Computed values

compound, symmetry, theory, result
BeZn2S2Se, I-4m2, SOGGA, cell volume V (Z = 2) 219.0 Å³; volume per atom 18.25 Å³
NbVMoO8, Cm, GGA-PBEsol, cell volume V (Z = 2) 293.8 Å³
EuGd2BeO5, P21/c, r²SCAN, cell volume V 433.4 Å³; number of atoms in the cell 36
Ga4AlN2As3, Cm, GGA-PBEsol, cell volume V (Z = 2) 357.4 Å³; volume per atom 17.87 Å³
LiPaN2, Fm-3m, r2SCAN+rVV10, cell volume V (Z = 4) 170.7 Å³
ZrP5, Cmcm, PBE+D3(BJ), cell volume V 389.0 Å³; number of formula units Z 4
HfCo4Ni, F-43m, r²SCAN, cell volume V 297.4 Å³; number of formula units Z 4; volume per atom 12.39 Å³
Ba2ScTaO6, P4/mmm, SevenNet-l3i5 (machine-learned potential), cell volume V (10 atoms) 144.6 Å³